Calculated properties

Formula; Space group; System; Functional; Remark; Substitution energy E_sub [eV]
Cr3Si-type Mo3Pt; -; Bi atom occupying a Pt lattice site, sublattice concentration 1/8; r²SCAN+SOC; doubtful; 2.38
Sc5C; R-3m, no. 166; O atom occupying a C lattice site, sublattice concentration 1/4; PBEsol; -; -5.30
Cd2HgSeTe2; Cmc2_1, no. 36; Cl atom occupying a Se lattice site, sublattice concentration 1/6; r²SCAN; doubtful; 0.12
Cs2LaLuS4; P-3m1; Sr substituting for La, 1 in 4; PBEsol; -; 2.44